| compound | space group | theory | result |
|---|---|---|---|
| SrIn2Sn | No. 11 | r2SCAN | ⟨V_Bader⟩(Sr) 22.8 Å3; ⟨V_Bader⟩(In) 33.1 Å3; ⟨V_Bader⟩(Sn) 35.7 Å3 |
| LSO (Lu2SiO5) | - | r2SCAN | ⟨V_Bader⟩(Lu) 12.1 Å3; ⟨V_Bader⟩(Si) 2.8 Å3; ⟨V_Bader⟩(O) 15.1 Å3 |